r2SCAN+rVV10 run on cubic Co3CuGa4 (Im-3m) finished: conventional cell volume = 190.4 Å³, number of formula units Z = 2
DFT (PBEsol) run on rhombohedral LaTlS2 (R-3m) finished: conventional cell volume (hexagonal axes) = 336.5 Å³, number of atoms in the cell = 12, volume per atom = 28.04 Å³
DFT (r2SCAN) run on orthorhombic ThMn7Pt23Au (Amm2) finished: conventional cell volume (64 atoms) = 995.2 Å³
hybrid DFT (HSE06) run on CsGaS2-mC16 finished: conventional cell volume = 519.5 Å³, number of atoms in the cell = 16
r2SCAN+U run on tetragonal BeFe2SCl4 (I4_1/amd) finished: conventional cell volume (Z = 4) = 701.8 Å³
DFT (r2SCAN) run on cubic Cu3N finished: conventional cell volume = 54.24 Å³, number of formula units Z = 1, volume per atom = 13.56 Å³
r2SCAN+U run on monoclinic BaAgMnV2O8 (Cm) finished: conventional cell volume (Z = 2) = 378.3 Å³
DFT (r2SCAN) run on Sc4GeAs2P (P2/m) finished: conventional cell volume (8 atoms) = 161.5 Å³, volume per atom = 20.19 Å³
DFT (r2SCAN) run on half-Heusler ErPtBi finished: conventional cell volume (Z = 4) = 297.7 Å³
DFT (r2SCAN) run on tetragonal BeAg2SiSe4 (I-4) finished: conventional cell volume (Z = 2) = 357.3 Å³
PET-OMat-S (machine-learned potential) run on monoclinic Sc4SiSeS2 (P2/m) finished: conventional cell volume = 153.5 Å³, number of atoms in the cell = 8
DFT (PBE) run on hexagonal ScAlCO (P6_3mc) finished: conventional cell volume (8 atoms) = 94.24 Å³